Simulation summary

| Compound | Space group | Case | Method | Peak thermoelectric power factor per relaxation time at 300 K [×10¹⁰ W/(m K² s)] | Peak thermoelectric power factor per relaxation time at 600 K [×10¹⁰ W/(m K² s)] | Peak thermoelectric power factor per relaxation time at 900 K [×10¹⁰ W/(m K² s)] |
|---|---|---|---|---|---|---|
| GaO9V3 | #15 | electrons | HSE06 with spin–orbit coupling | 7.7 | 10 | 11 |
| lead magnesium tungstate | #225 | electrons | HSE06 with spin–orbit coupling | 20 | 62 | 99 |
| Au2F8Sr | #97 | electrons | r²SCAN with spin–orbit coupling | 12 | 15 | 14 |
| BaSi | Cmcm | holes | HSE06 with spin–orbit coupling | 1.1 | 3.1 | 4.0 |
| YCu2ScO4 | P-3m1 | electrons | HSE06 with spin–orbit coupling | 12 | 26 | 37 |
| elpasolite cesium silver indium chloride | - | electrons | HSE06 with spin–orbit coupling | 2.3 | 6.3 | 11 |
| BaCuFTe | #129 | holes | HSE06 with spin–orbit coupling | 5.5 | 13 | 23 |
| Cs4Mg3H10 | Cmce | electrons | HSE06 with spin–orbit coupling | 8.2 | 23 | 36 |